We ran r2SCAN+rVV10 on Hf20.7Al10.2Zr4.2O65 glass (remark: a learned potential made the glass) and found that its dielectric constant (electronic part) is 4.07 and its relative permittivity ε_r (static) is 17.7. When monoclinic C16H16BrNO in P21, no. 4 is calculated with r2SCAN+rVV10, the O-site V_zz is -14.9 ×10²¹ V/m², the EFG asymmetry parameter η at the O site is 0.28, the O quadrupolar coupling magnitude is 9.24 MHz, the highest nuclear quadrupole resonance frequency of oxygen is 2.73 MHz, the N-site V_zz is -6.52 ×10²¹ V/m² and the EFG asymmetry parameter η at the N site is 0.41. When orthorhombic Ga5P3Te2S in Pmm2, no. 25 is calculated with r2SCAN shifted to the HSE06 gap, the theoretical absorption onset relative to the band gap is 0.51 eV, the direct-transition absorption onset at α = 10 × 10⁴ cm⁻¹ is 2.86 eV, the direct-transition absorption coefficient α(589 nm) is 0.80 per μm and the ideal solar cell efficiency for a 0.5 μm thick absorber with direct absorption only is 16.6 %. When monoclinic ordered In0.6Ga0.4Sb in Cm, no. 8 is calculated with BEEF-vdW, the volume per atom is 35 Å³ per atom.